Simulation summary

Task: estimate the PET-OMAD, harmonic (on a structure that the potential relaxed and DFT didn't) result for CsRbP2Se6 (Imm2) (element: Rb).
Answer: lowest optical phonon at Γ (negative if imaginary) by a learned potential 31 cm⁻¹, highest phonon at Γ without the LO shift by a learned potential 494 cm⁻¹, lowest phonon among the waves that double the cell (negative if imaginary) by a learned potential -20 cm⁻¹, most imaginary phonon (negative, or 0 if there is none) by a learned potential -20 cm⁻¹ and top of the phonon spectrum by a learned potential 502 cm⁻¹

Task: estimate the a learned potential, harmonic, on a structure that the potential relaxed and DFT didn't result for KIO3 (P-421c).
Answer: lowest optical phonon at Γ (negative if imaginary) by a learned potential -12 cm⁻¹, highest phonon at Γ without the LO shift by a learned potential 827 cm⁻¹, lowest phonon among the waves that double the cell (negative if imaginary) by a learned potential 14 cm⁻¹ and top of the phonon spectrum by a learned potential 839 cm⁻¹

Task: estimate the a learned potential, harmonic, on a structure that the potential relaxed and DFT didn't result for Ca₃Al₂Ge₄O₁₄ (P321, #150).
Answer: lowest optical phonon at Γ (negative if imaginary) by a learned potential 47 cm⁻¹, highest phonon at Γ without the LO shift by a learned potential 930 cm⁻¹, lowest phonon among the waves that double the cell (negative if imaginary) by a learned potential 71 cm⁻¹, most imaginary phonon (negative, or 0 if there is none) by a learned potential 0 cm⁻¹, top of the phonon spectrum by a learned potential 940 cm⁻¹ and mean phonon frequency by a learned potential 423 cm⁻¹

Q: What does a learned potential, harmonic, on a structure that the potential relaxed and DFT didn't give for Pd₈Pt₁₁Zn₅ (P4/mmm, #123)?
A: The lowest optical phonon at Γ (negative if imaginary) by a learned potential is 62 cm⁻¹, the highest phonon at Γ without the LO shift by a learned potential is 233 cm⁻¹, the lowest phonon among the waves that double the cell (negative if imaginary) by a learned potential is 34 cm⁻¹, the most imaginary phonon (negative, or 0 if there is none) by a learned potential is 0 cm⁻¹, the top of the phonon spectrum by a learned potential is 236 cm⁻¹ and the mean phonon frequency by a learned potential is 140 cm⁻¹.

Q: What does a learned potential, harmonic, on a structure that the potential relaxed and DFT didn't give for CAS2 (P321, #150) (element: Ca)?
A: The lowest optical phonon at Γ (negative if imaginary) by a learned potential is 93 cm⁻¹, the highest phonon at Γ without the LO shift by a learned potential is 1204 cm⁻¹, the lowest phonon among the waves that double the cell (negative if imaginary) by a learned potential is 48 cm⁻¹, the most imaginary phonon (negative, or 0 if there is none) by a learned potential is 0 cm⁻¹, the top of the phonon spectrum by a learned potential is 1297 cm⁻¹ and the mean phonon frequency by a learned potential is 507 cm⁻¹.

Task: estimate the PET-MAD, harmonic (on a structure that the potential relaxed and DFT didn't) result for phosphonitrile chloride (Cmc2₁, #36).
Answer: lowest optical phonon at Γ (negative if imaginary) by a learned potential 15 cm⁻¹, highest phonon at Γ without the LO shift by a learned potential 1260 cm⁻¹, lowest phonon among the waves that double the cell (negative if imaginary) by a learned potential -28 cm⁻¹, most imaginary phonon (negative, or 0 if there is none) by a learned potential -28 cm⁻¹ and top of the phonon spectrum by a learned potential 1312 cm⁻¹

Task: estimate the a learned potential, harmonic, on a structure that the potential relaxed and DFT didn't result for K₂FeO₃ (C2/c, #15) (element: K).
Answer: lowest optical phonon at Γ (negative if imaginary) by a learned potential -19 cm⁻¹, highest phonon at Γ without the LO shift by a learned potential 702 cm⁻¹, lowest phonon among the waves that double the cell (negative if imaginary) by a learned potential -80 cm⁻¹, most imaginary phonon (negative, or 0 if there is none) by a learned potential -80 cm⁻¹ and top of the phonon spectrum by a learned potential 707 cm⁻¹

Task: estimate the a learned potential, harmonic, on a structure that the potential relaxed and DFT didn't result for RhH₃ (Immm, #71).
Answer: lowest optical phonon at Γ (negative if imaginary) by a learned potential 150 cm⁻¹, highest phonon at Γ without the LO shift by a learned potential 1375 cm⁻¹, lowest phonon among the waves that double the cell (negative if imaginary) by a learned potential 46 cm⁻¹, most imaginary phonon (negative, or 0 if there is none) by a learned potential 0 cm⁻¹, top of the phonon spectrum by a learned potential 1391 cm⁻¹ and mean phonon frequency by a learned potential 794 cm⁻¹